First-principles data

According to r2SCAN+U shifted to the HSE06 gap, monoclinic RbMnW2O8 [C2/m, no. 12] has a direct absorption onset at α = 1 μm⁻¹ of 4.29 eV, a computed onset energy in excess of the band gap Eg of 0.82 eV, a direct absorption onset at α = 10 μm⁻¹ of 4.65 eV, an α_direct at λ = 589 nm of 0.00 per μm and an ideal solar cell efficiency for a 0.5 μm thick absorber with direct absorption only of 0.4 %. According to r²SCAN, tetragonal CoNi6Sb [P4/mmm, no. 123] has a mean density of states in a window of roughly ±0.4 eV centred on EF of 0.881 states/eV per atom, a spin polarisation near the Fermi level of -60.92 % and a maximum local spin moment of 2.109 Bohr magnetons. According to r²SCAN, rhombohedral CuIn4SbS8 [R3m, no. 160] has a formation energy per atom of -0.6 eV atom⁻¹. At the r2SCAN+rVV10 level, I4/mmm In(101) on P63/mmc WSe2(0001) (remark: this method failed a lab check: work of separation) shows an ideal work of separation of 0.39 J/m^2.